r2SCAN with spin–orbit coupling gives SnCa₃H₂ in Cmcm (remark: The undoped crystal's own electrons and holes change the coefficient by 10 μV/K or more up to 10¹⁹ per cm³ at 600 K and up to 10²⁰ at 900 K, and the second set's often at heavier doping and lower temperature too. Those values, of which some even have their sign reversed, hang on the gap, and on giving electrons and holes the same relaxation time. r2SCAN usually makes a gap too narrow. HSE06 gives these bands a gap of 0.51 eV) a undoped conductivity over relaxation time (300 K) of 0.0015 ×10¹⁸ per Ω m s, a undoped conductivity over relaxation time (600 K) of 0.14 ×10¹⁸ per Ω m s and a undoped conductivity over relaxation time (900 K) of 0.87 ×10¹⁸ per Ω m s. HSE06 with spin–orbit coupling gives mobile electrons in HgAg₂SiTeS₃ in Cm a highest power factor over relaxation time (300 K) of 3.0 ×10¹⁰ W/(m K² s), a highest power factor over relaxation time (600 K) of 12 ×10¹⁰ W/(m K² s) and a highest power factor over relaxation time (900 K) of 24 ×10¹⁰ W/(m K² s). r2SCAN with spin–orbit coupling predicts that mobile electrons in ordered SnTe₀.₂₅S₀.₇₅ in Pm (remark: The undoped crystal's own electrons and holes change the coefficient by 10 μV/K or more up to 10¹⁸ per cm³ at 600 K and up to 10¹⁹ at 900 K, and the second set's often at heavier doping and lower temperature too. Those values hang on the gap, and on giving electrons and holes the same relaxation time. r2SCAN usually makes a gap too narrow. HSE06 gives these bands a gap of 0.66 eV) has a highest power factor over relaxation time (300 K) of 12 ×10¹⁰ W/(m K² s), a highest power factor over relaxation time (600 K) of 41 ×10¹⁰ W/(m K² s) and a highest power factor over relaxation time (900 K) of 76 ×10¹⁰ W/(m K² s). r²SCAN predicts that ZnCo₄Hf₅ in P4/mmm has an electrons per atom (filled shells, Hf 5d) of 3.2, a band centre from the Fermi level (filled shells, Hf 5d) of -2.45 eV, an electrons per atom (filled shells, Co 3d) of 7.7, a band centre from the Fermi level (filled shells, Co 3d) of -2.51 eV, an electrons per atom (filled shells, Zn 3d) of 9.9 and a band centre from the Fermi level (filled shells, Zn 3d) of -7.33 eV. r²SCAN gives AlFeTi in Pnma a mean field temperature of 809 K, a Curie Weiss temperature of 809 K and a magnon bandwidth of 350 meV. r2SCAN+rVV10, against HSE06's band edges predicts that a hydrogen interstitial in hexagonal gallium(II) telluride in P6₃/mmc has a defect's donor level, below the conduction-band bottom of 0.65 eV, a defect's acceptor level, above the valence-band top of 0.24 eV, a defect's deepest level, from the nearer band edge of 0.24 eV and a formation energy of interstitial H⁺ at the valence-band top of 1.48 eV. r2SCAN+rVV10 gives the (011) SnBa₂Te₅ surface in Pnma (0.5 Te (out of 2 Te) termination above Ba, 1.5 Te (out of 2 Te) and Te) a surface energy of 0.45 J/m². PBEsol predicts that SnInCu in P2₁/m has a lowest optical phonon at the zone centre (negative if imaginary) of 45.75 cm⁻¹, an electron-phonon coupling constant λ of 0.473 and an electrons' mean free path at 300 K of 10.76 nm. B3LYP predicts that sursassite Mn₂Al₃Si₃O₁₄H₃ has a bulk modulus of 130 GPa. r2SCAN+rVV10 predicts that glassy Se₀.₇₆Sn₀.₁₃Sb₀.₀₆Ge₀.₀₅ (remark: a learned potential made the glass; this method failed its lab check; its conductivities tend to be low) has a Allen-Feldman thermal conductivity (600 K) of 0.141 W/(m K). DD-RSH-CAM with spin-orbit coupling gives ZrHfSrBaO₆ in F4̄3m a calculated excess of the least direct gap over the band gap by DD-RSH-CAM of 0.00 eV. r2SCAN with HSE06 band edges predicts that a fluorine atom occupying an oxygen lattice site in ferroelectric lithium metatantalate (in the growth limit that most favours this defect) (remark: further charges may be stable) has a formation energy with Fermi level at valence band top (charge +1) of -3.81 eV. PBEsol predicts that MoW₄NbC₆ in P6̄m2 has a bulk modulus of 379 GPa. r²SCAN predicts that BaPb2Te3 in P-3m1 has a hole mass (harmonic mean over directions) of 0.324 m_e, a shear modulus (Hill average) of 21.60 GPa, a Young's modulus (Hill average) of 54.47 GPa, an elastic constant C11 of 64.49 GPa and an elastic constant C12 of 18.35 GPa. r²SCAN predicts that the (101̄1) BaNiO3-type barium titanium trisulfide surface (half a plane of S termination above Ti and, on the other side, half a plane of S termination above BaS) has a mean surface energy of 0.42 J/m² and a mean tensile surface stress averaged over directions of 0.6 N/m. r²SCAN gives non-crystalline Fe₀.₆₉Hf₀.₁₇B₀.₁₄ (remark: a learned potential made the glass) a harmonic heat capacity (100 K) of 0.181 J/(g K), a harmonic heat capacity (150 K) of 0.244 J/(g K), a harmonic heat capacity (200 K) of 0.280 J/(g K), a harmonic heat capacity (250 K) of 0.302 J/(g K), a harmonic heat capacity (300 K) of 0.315 J/(g K) and a harmonic heat capacity (400 K) of 0.331 J/(g K). r2SCAN+U+rVV10 predicts that C₁₀H₂₂MnN₄O₁₆P₄ in P1̄ has a nearest neighbours (Mn–O) of 2.12 Å. r²SCAN gives SnPd₉Sb₂ in P4/mmm an interband ε2 (3 eV) of 11 and an interband ε2 (5 eV) of 6.8. r²SCAN predicts that Sr3Mg3Zn8 in Immm has a plasma frequency of 3.84 eV, a rms Fermi velocity of 5.25 ×10⁵ m/s, a resistivity times mean free path of 19.4 ×10⁻¹⁶ Ω m², a lowest plasma frequency of 3.43 eV, a highest plasma frequency of 4.42 eV and a resistivity times mean free path along best axis of 14.9 ×10⁻¹⁶ Ω m². r²SCAN gives Cu₂Pt₂Ni in C2/m a sizes of spin moments (with spin-orbit coupling, Ni) of 0.82 μB, a sizes of spin moments (with spin-orbit coupling, Pt) of 0.18 μB and a net spin moment (with spin-orbit coupling) of 1.11 μB per formula unit. r2SCAN+rVV10 predicts that YLa₄As₅ in I4/m has an elastic constant (C11) of 157 GPa, an elastic constant (C12) of 39.0 GPa, an elastic constant (C13) of 25.0 GPa, an elastic constant (C33) of 170 GPa, an elastic constant (C44) of 33.7 GPa and an elastic constant (C66) of 47.8 GPa. HSE12s gives Sn₄Ir₂Mn in R3̄m (remark: not the ground state; doubtful: it relaxed to a cell whose proportions differ from the given one's by over 8%) a calculated band gap of 0.00 eV. r2SCAN+rVV10 gives Sc4Te5Se in C2/m (at 600 K) a frequency below which heat is carried in 100 nm grains (50%) of 48 cm-1 and a frequency below which heat is carried in 100 nm grains (90%) of 119 cm-1. r2SCAN+U shifted to the HSE06 gap gives Ca2CoF7 in Pnma a refractive index at long wavelengths of 1.51, an electronic permittivity of 2.27, a refractive index at 589 nm of 1.52, a birefringence at long wavelengths of 0.046, a birefringence at 589 nm of 0.052 and a Abbe number of 42. r2SCAN+U gives Mn₅Ca₂Ba₇O₂₀ in R3̄m a percent change of axes for 1 percent of volume (a) of 0.36 and a percent change of axes for 1 percent of volume (c) of 0.29. r²SCAN gives calcium copper selenite in C2/c a rms displacement along one axis at 0 K (Ca) of 0.052 Å, a rms displacement along one axis at 0 K (Cu) of 0.043 Å, a rms displacement along one axis at 0 K (Se) of 0.040 Å and a rms displacement along one axis at 0 K (O) of 0.063 Å. r2SCAN-L gives GaSb2BAs4 in P3m1 a formation energy of 0.17 eV per atom. r²SCAN gives FeY₃ in Cmcm a states at the Fermi level of 0.70 per eV per atom. HSE06 gives a nitrogen atom occupying an oxygen lattice site paired with a zirconium atom occupying an aluminum lattice site in α-aluminium oxide a net spin moment (charge +2) of 0 μB, a net spin moment (charge +1) of 1 μB, a net spin moment (charge 0) of 0 μB, a net spin moment (charge -1) of 1 μB and a net spin moment (charge -2) of 0 μB. r2SCAN with spin–orbit coupling predicts that InSeF in C2/m has a undoped Seebeck coefficient (900 K) of -384 μV/K. HSE06 predicts that a lanthanum atom occupying a hafnium lattice site in m-hafnium dioxide has a transition level above valence band (+1/-1) of 0.79 eV and a transition level below conduction band (+1/-1) of 4.92 eV. r2SCAN+rVV10 gives Al₂Mg₂Po₅ in P3̄m1 a mean Bader basin volume (Mg) of 7.1 Å³, a mean Bader basin volume (Al) of 11.7 Å³ and a mean Bader basin volume (Po) of 51.2 Å³.